{"formula": "Al2BaO8Ti2", "sg": "P-3", "xc": "r²SCAN", "rigidity modulus [GPa]": 28.9, "Young's modulus (Y) [GPa]": 77.1, "Poisson's ratio σ": 0.33, "density ρ [g/cm^3]": 3.24, "K [GPa]": 76.3, "Ranganathan–Ostoja-Starzewski anisotropy index": 0.32}
{"formula": "BCo2DySi", "sg": "P4/mmm", "xc": "r²SCAN", "rigidity modulus [GPa]": 110, "Young's modulus (Y) [GPa]": 265}
{"formula": "Al2Hf6Pt", "sg": "P-62m", "xc": "r²SCAN", "rigidity modulus [GPa]": 71, "Young's modulus (Y) [GPa]": 181}
{"formula": "BaCaO3Pt", "sg": "C2/m", "xc": "r²SCAN", "rigidity modulus [GPa]": 52.3, "Young's modulus (Y) [GPa]": 135, "Poisson's ratio σ": 0.30, "density ρ [g/cm^3]": 7.54, "K [GPa]": 104, "Ranganathan–Ostoja-Starzewski anisotropy index": 1.5}
{"formula": "Au2Ba6PdRh", "sg": "R3", "xc": "r²SCAN", "rigidity modulus [GPa]": 8.8, "Young's modulus (Y) [GPa]": 23.4, "Poisson's ratio σ": 0.33, "density ρ [g/cm^3]": 5.78, "K [GPa]": 22.9, "Ranganathan–Ostoja-Starzewski anisotropy index": 0.20}
{"formula": "ScSeTe", "sg": "Cmcm", "xc": "r²SCAN+rVV10", "rigidity modulus [GPa]": 19, "Young's modulus (Y) [GPa]": 50}
{"formula": "BiCaCuSe3", "sg": "P2_1/m", "xc": "r²SCAN+rVV10", "rigidity modulus [GPa]": 22.6, "Young's modulus (Y) [GPa]": 59.2, "Poisson's ratio σ": 0.31, "density ρ [g/cm^3]": 6.18, "K [GPa]": 51.4, "Ranganathan–Ostoja-Starzewski anisotropy index": 1.2}
{"formula": "Cd3CoFe8O16", "sg": "P-4m2", "xc": "r²SCAN+U", "rigidity modulus [GPa]": 55, "Young's modulus (Y) [GPa]": 150}
{"formula": "K5NbO5", "sg": "Pbcm", "xc": "r²SCAN", "rigidity modulus [GPa]": 16, "Young's modulus (Y) [GPa]": 41}
{"formula": "Ir5Ni", "sg": "Cm", "xc": "r²SCAN", "rigidity modulus [GPa]": 141, "Young's modulus (Y) [GPa]": 370, "Poisson's ratio σ": 0.32, "density ρ [g/cm^3]": 20.5, "K [GPa]": 335, "Ranganathan–Ostoja-Starzewski anisotropy index": 0.48}
{"formula": "aluminium monotelluride", "sg": "C2/m", "xc": "r²SCAN+rVV10", "rigidity modulus [GPa]": 12, "Young's modulus (Y) [GPa]": 30}
{"formula": "H5Mn8", "sg": "P-4m2", "xc": "r²SCAN", "rigidity modulus [GPa]": 75, "Young's modulus (Y) [GPa]": 181}
{"formula": "Ba2Gd2Si4O13", "sg": "C2/c", "xc": "r²SCAN", "rigidity modulus [GPa]": 50.0, "Young's modulus (Y) [GPa]": 126, "Poisson's ratio σ": 0.26, "density ρ [g/cm^3]": 5.25, "K [GPa]": 87.8, "Ranganathan–Ostoja-Starzewski anisotropy index": 0.37}
{"formula": "Sr4CaB3N6", "sg": "Im-3m", "xc": "r²SCAN", "rigidity modulus [GPa]": 40.1, "Young's modulus (Y) [GPa]": 104, "Poisson's ratio σ": 0.30, "density ρ [g/cm^3]": 3.84, "K [GPa]": 84.9, "Ranganathan–Ostoja-Starzewski anisotropy index": 0.07}
{"formula": "Se2TeY2", "sg": "Immm", "xc": "r²SCAN+rVV10", "rigidity modulus [GPa]": 24, "Young's modulus (Y) [GPa]": 61}
{"formula": "Ir2MgMo", "sg": "P4/mmm", "xc": "r²SCAN", "rigidity modulus [GPa]": 124, "Young's modulus (Y) [GPa]": 311, "Poisson's ratio σ": 0.25, "density ρ [g/cm^3]": 14.1, "K [GPa]": 205, "Ranganathan–Ostoja-Starzewski anisotropy index": 0.62}